Mo3KTe3 (P63/m) by r2SCAN+SOC -> calculated band gap 0.00 eV
BaGeSe3 (P21/c) by HSE06 -> calculated band gap 2.50 eV